DFT results

Calculations on cubic La$_3$SSc in Pm$\bar{3}$m with MACE-MPA-0 (machine-learned potential) yield a unit cell volume of 170.9 Å³, a number of atoms in the cell of 5 and a volume per atom of 34.17 Å³.
With r2SCAN+rVV10, we obtain for hexagonal As$_2$CuK$_3$Rb$_2$ in P6$_3$/mmc a unit-cell volume of 551.7 Å³ and a number of atoms in the cell of 16.